Simulation summary

ZrIr<sub>4</sub>Zn<sub>2</sub>Ge (P4/mmm, tetragonal) by r²SCAN → unscreened Drude plasma energy 3.82 eV, minimum Drude plasma frequency over polarization directions 3.58 eV, lowest plasmon excitation energy 19.97 eV, solar absorptance at zero transmittance 45 %, T<sub>lum</sub> (film thickness 10 nm) 25 %, spectral extent of optical hyperbolicity 0.00 eV
Y<sub>3</sub>Al<sub>4</sub>Si<sub>6</sub> (P-3m1, trigonal) by r²SCAN → unscreened Drude plasma energy 3.89 eV, minimum Drude plasma frequency over polarization directions 1.43 eV, lowest plasmon excitation energy 15.62 eV, solar absorptance at zero transmittance 46 %, T<sub>lum</sub> (film thickness 10 nm) 24 %, spectral extent of optical hyperbolicity 0.34 eV
Ni<sub>2</sub>RhPtSi<sub>2</sub> (P4mm, tetragonal) by r²SCAN → unscreened Drude plasma energy 3.78 eV, minimum Drude plasma frequency over polarization directions 3.63 eV, lowest plasmon excitation energy 20.38 eV, solar absorptance at zero transmittance 50 %, T<sub>lum</sub> (film thickness 10 nm) 22 %, spectral extent of optical hyperbolicity 0.00 eV
CaScB<sub>12</sub> (P4/mmm, tetragonal) by r²SCAN → unscreened Drude plasma energy 3.08 eV, minimum Drude plasma frequency over polarization directions 2.37 eV, lowest plasmon excitation energy 1.16 eV, width of the transparency window above the plasmon 0.27 eV, solar absorptance at zero transmittance 65 %, T<sub>lum</sub> (film thickness 10 nm) 48 %